| formula | space group | system | method | remark | result |
|---|---|---|---|---|---|
| Mn2FeGe | F-43m | (110) slab | RPBE | relaxed again to a volume 8% smaller than its try's | E_ad of N using RPBE -0.99 eV |
| Fr2TlCeF6 | Fm-3m | - | r2SCAN+U | - | saturation magnetization 0.048 T |